First-principles data

| formula | space group | theory | remark | result |
|---|---|---|---|---|
| HfAlC | P4/nmm | r2SCAN | - | magnetic moment 0.00 μB per formula unit |
| NaTl2TaS4 | I-42m | PBE | - | magnetic moment 0.00 μB/formula unit |
| W5Mn3 | P4/mmm, No. 123 | PBEsol | another spin order may be lower | total magnetic moment 2.19 μB/formula unit |
| LiFeHfZrO6 | R3, No. 146 | HSE06 | another spin order may be lower | total spin moment 5.0 μB per formula unit |
| Ca2Nb2O7 | Fd-3m | r2SCAN | - | net magnetic moment 0.00 μB per formula unit |
| Co3Cu | Pm-3m, No. 221 | PW91 | - | magnetic moment per formula unit 5.18 μB |
| In2SnO4 | C2/c, No. 15 | r2SCAN+rVV10 | - | net magnetic moment 0.00 μB/formula unit |
| ScP | F-43m | HSE06+D3 | - | magnetic moment 0.00 μB per formula unit |
| ScTiMn4 | F-43m, No. 216 | mBEEF | doubtful; another spin order may be lower | total spin moment 3.35 μB/formula unit |
| PdIr2S4 | P21/c, No. 14 | r2SCAN+rVV10 | - | net magnetic moment 0.00 μB/formula unit |
| AuCd | P213, No. 198 | r2SCAN | - | net moment 0.00 μB/formula unit |
| FeNi3B4 | Cm, No. 8 | r2SCAN | another spin order may be lower | magnetic moment 1.32 μB/formula unit |
| Li5ReN4 | Pmmn | r2SCAN+rVV10 | - | total magnetic moment per formula unit 0.00 μB |
| Ba2BeSiO2N2 | Pmna, No. 53 | r2SCAN+rVV10 | - | magnetic moment per formula unit 0.00 μB |
| Y4IrGa3 | Pmm2, No. 25 | r2SCAN | - | net magnetic moment 0.00 μB per formula unit |
| Ra7CaMn4Fe4O24 | R3m, No. 160 | r2SCAN | - | magnetic moment per formula unit 28.0 μB |
| K5NaS3 | Amm2 | HSEsol | - | total spin moment per formula unit 0.00 μB |
| Th3Al4 | Immm, No. 71 | r2SCAN | - | total spin moment 1.11 μB per formula unit |
| Be3Bi2P4 | P21212 | r2SCAN+rVV10 | - | net magnetic moment 0.00 μB/formula unit |
| Mg3Hg2Se5 | I-4m2, No. 119 | HSEsol | - | total magnetization 0.00 μB per formula unit |
| Fe2Co2B | Pmmn, No. 59 | r2SCAN | - | total magnetic moment per formula unit 7.43 μB |
| ZnWS4 | I222, No. 23 | r2SCAN+rVV10 | - | total spin moment per formula unit 0.00 μB |
| Hf3Zr2SnSb3 | Cmcm, No. 63 | r2SCAN | - | net magnetic moment 0.00 μB per formula unit |
| VMn2C | Pnma, No. 62 | r2SCAN | - | total spin moment 0.00 μB/formula unit |